Simulation summary

## P-4m2 AlInP2(100) [zincblende (110)] on F-43m CdS(110)
r2SCAN+rVV10 with HSE06 band edges results
valence band step from the substrate to the film: 0.808 eV
conduction band step from the substrate to the film: 0.885 eV

## Br7Mn2Na2 (space group C2/m)
r2SCAN+U+rVV10 results
formation energy relative to the convex hull: 115 meV per atom
mass density: 3.39 g cm⁻³

## L21 Cu2HoIn
r²SCAN results
remark: metallic, and in good metals electrons carry most of the heat
bulk modulus divided by modulus of rigidity: 2.14
compressional wave velocity: 4.07 km s⁻¹
transverse sound velocity: 2.18 km s⁻¹
mean sound speed: 2.44 km s⁻¹
TD: 279 K
minimum lattice thermal conductivity κ_min: 0.69 W/(m K)

## gratonite As4Pb9S15
r2SCAN+rVV10 shifted to the HSE06 gap results
index of refraction at 589 nm for light polarized perpendicular to the c-axis: 3.50
n (E ∥ c, λ = 589 nm): 3.54

## Ni7PtSi8 (space group P-1)
r²SCAN results
root-mean-square displacement of Ni along one axis at 298 K: 0.068 Å
root-mean-square displacement of Pt along one axis at 298 K: 0.061 Å
root-mean-square displacement of Si along one axis at 298 K: 0.070 Å

## Al8Fe4U (space group I4/mmm)
r²SCAN results
r.m.s. amplitude of thermal vibration of U along the c-axis at T = 298 K: 0.065 Å
rms displacement of U perpendicular to c at 298 K: 0.065 Å
r.m.s. amplitude of thermal vibration of Fe along the c-axis at T = 298 K: 0.063 Å
rms displacement of Fe perpendicular to c at 298 K: 0.066 Å
r.m.s. amplitude of thermal vibration of Al along the c-axis at T = 298 K: 0.077 Å
rms displacement of Al perpendicular to c at 298 K: 0.073 Å

## TlGeON (space group Pca21)
r2SCAN+rVV10 results
formation energy relative to the convex hull: 12 meV per atom
cohesive energy: 4.29 eV atom⁻¹
mass density: 7.84 g cm⁻³
SOC-corrected formation energy: -0.732 eV atom⁻¹

## Ca2O3V (space group P-3m1)
r2SCAN + SOC results
magnetic anisotropy constant K: 0.083 MJ/m³
E_MCA: 0.038 meV per magnetic atom

## MnSn3Te4 (space group Cmmm)
r2SCAN+rVV10 results
mean atomic volume: 29.9 Å3/atom

## ZnIn4P4S (space group R3m)
r2SCAN and r2SCAN+rVV10 results
no: 2.961
refractive index for polarisation parallel to the c-axis: 2.924

## chalcopyrite As2BeSi
r2SCAN+rVV10 results
heat of formation: -0.30 eV atom⁻¹

## TaNb3Be4B4 (space group P-6m2)
r²SCAN results
net magnetization: 0.00 Bohr magnetons per atom

## Cr2K2O8Pb (space group R-3m), conduction-band electrons
HSE06 + SOC results
absolute Seebeck coefficient S(T = 900 K) at doping level N = 1e+18 cm⁻³: -710 μV K⁻¹
absolute Seebeck coefficient S(T = 900 K) at doping level N = 1e+19 cm⁻³: -511 μV K⁻¹
absolute Seebeck coefficient S(T = 900 K) at doping level N = 1e+20 cm⁻³: -313 μV K⁻¹
absolute Seebeck coefficient S(T = 900 K) at doping level N = 1e+21 cm⁻³: -126 μV K⁻¹

## HfK2SrTe4 (space group P2/m)
HSE results
computed band gap: 1.01 eV

## Zr2Al3Ga (space group Fmmm)
GGA-PBEsol results
mean atomic volume: 17.5 Å3/atom

## Ge2Se5Sr2 (space group P2_1/c), Se-site vacancy, 4e site at (0.1, 0.09, 0.94), most favorable growth conditions for the defect
r2SCAN+rVV10 with HSE06 band edges results
remark: further charges may be stable
midgap formation energy: 0.83 eV

## GeTe4Ti (space group Cmc2_1), conduction-band electrons
r2SCAN + SOC results
remark: The undoped crystal's own electrons and holes change the coefficient by 10 μV/K or more up to 10¹⁸ per cm³ at 300 K, up to 10¹⁹ at 600 K and up to 10²⁰ at 900 K, and the second set's often at heavier doping and lower temperature too. Those values, of which some even have their sign reversed, hang on the gap, and on giving electrons and holes the same relaxation time. r2SCAN usually makes a gap too narrow
absolute Seebeck coefficient S(T = 300 K) at doping level N = 1e+18 cm⁻³: -485 μV K⁻¹
absolute Seebeck coefficient S(T = 300 K) at doping level N = 1e+19 cm⁻³: -327 μV K⁻¹
absolute Seebeck coefficient S(T = 300 K) at doping level N = 1e+20 cm⁻³: -153 μV K⁻¹
absolute Seebeck coefficient S(T = 300 K) at doping level N = 1e+21 cm⁻³: -34 μV K⁻¹

## BaBiSbO6 (space group P-31c), O vacancy, in equilibrium with the phases into which the crystal would decompose
r2SCAN with HSE06 band edges results
remark: further charges may be stable
formation energy at the VBM for charge state +2: -1.61 eV
formation energy at the VBM for charge state +1: -0.04 eV
formation energy at the VBM for charge state 0: 1.82 eV

## AgAl2CuO4 (space group P-6m2), Al-on-Cu antisite
r2SCAN with HSE06 band edges results
remark: further charges may be stable
300 K emission peak width (FWHM) for capture of a CBM electron by the +2 charge state: 0.37 eV

## InGaBP3 (space group Cm), (010) surface, 9.1 Å film
r²SCAN results
surface electron affinity: 4.21 eV

## Ag2AlMn2S6 (space group C2/m), evaluated at temperature T = 300 K
r²SCAN results
median velocity of phonons carrying heat along the best-conducting direction: 1.8 km s⁻¹
median τ of heat-carrying phonons along the κ_max direction: 0.79 ps

## GdRbSTe (space group R3m)
r2SCAN+rVV10 results
electron DOS mass mde: 1.7 mₑ
effective density of states at the conduction band edge at room temperature: 5.5e+19 cm^-3
splitting between the lowest CB and the next like-spin CB: 0.00 eV
hole mass: 0.77 mₑ
valence band DOS mass: 1.6 mₑ
valence band effective density of states Nv at room temperature: 5.2e+19 cm^-3

## ilmenite-type MnNiO3 (space group R-3), -2% equibiaxial strain in (0001)
HSE results
mean atomic volume: 9.2 Å3/atom

## Au3Pd4Sc (space group I4/mmm), (100) facet, 10.2-Å-thick slab
HSE results
computed band gap: 0.00 eV